r2SCAN gives Ba₆Gd₂W₃O₁₈ (space group R3̄m) a magnetization M of 0.5 μB/atom.

r2SCAN predicts that NaGdHgF₆ (space group P3) has a valence-band hole effective mass within the ab plane of 5.7 mₑ and a mh* along c of 5.7 mₑ.

r²SCAN with HSE06 band edges gives interstitial hydrogen in double perovskite NaCa₂IO₆ (in equilibrium with the competing phases the host would decompose into) (remark: further charges may be stable) a defect formation enthalpy with the Fermi energy at midgap of 1.25 eV.

HSE06 gives LaIrO₅ (space group P1̄) a high-frequency dielectric constant ε∞ of 6.72, a refractive index of 2.59, a birefringence magnitude of 0.350, a normal-incidence reflectance below the band gap of 0.196 and an αe of 16.2 Å³ per formula unit.

HSE06 gives an antimony dopant on a germanium site in ordered Ge₀.₄₃₇₅Si₀.₅₆₂₅ (space group Pm) (1a site at (0.63, 0, 0.63)) (remark: further charges may be stable) a (+/0) donor level above the valence band of 0.96 eV and a (+/0) donor level below the conduction band of 0.03 eV.

r2SCAN predicts that Y2Ru5SiB2 (space group P4/mbm) has an average interband dielectric loss factor ε″ over the 800–2500 nm band of 32.

r2SCAN predicts that C49 titanium disilicide has a thermal pressure coefficient along the a axis at 300 K of 4.2 MPa/K, a thermal pressure coefficient along the b axis at 300 K of 3.2 MPa/K and a compressive thermal stress along c per unit temperature rise in a fixed cell at 300 K of 3.7 MPa/K.

r²SCAN+rVV10 gives Ca4P2Te (space group Fd-3m) (at 600 K) a lattice thermal conductivity of 1.8 W/(m K), a lattice contribution to thermal conductivity in the isotopically pure limit of 1.8 W/(m K), a phonon thermal conductivity κph in grains of size 100 nm of 1.5 W/(m K), a lattice component of thermal diffusivity of 1.5 mm²/s, a ρc_v of 1.23 MJ/(m³ K) and a heat-capacity-weighted anharmonic phonon linewidth as a percentage of frequency of 3.5.

r²SCAN+U+rVV10 shifted to the HSE06 gap gives MgMnInCl₅ (space group C2/c) an E_onset (direct absorption, α = 1/μm) of 4.50 eV, a calculated onset–gap separation (E_onset − E_gap) of 0.23 eV, an E_onset (direct absorption, α = 10/μm) of 4.80 eV, a direct-transition absorption coefficient α(589 nm) of 0.00 per μm and a theoretical maximum power conversion efficiency of a 0.5 μm thick solar cell from direct absorption of 0.0 %.

HSE06 predicts that SrCd₂ZnF₈ (space group P1̄) has a calculated band-gap energy of 5.8 eV.

r2SCAN gives YAuAl₂ (space group Cmcm) an average interband dielectric loss factor ε″ over the 800–2500 nm band of 23.

r2SCAN predicts that a dilute As solute in Ti2GeSi (space group P21/m) (remark: it replaces Ge) has a dissolution enthalpy under solute-saturated conditions of 0.64 eV and a volume change ΔV of 0.1 Å³ per solute atom.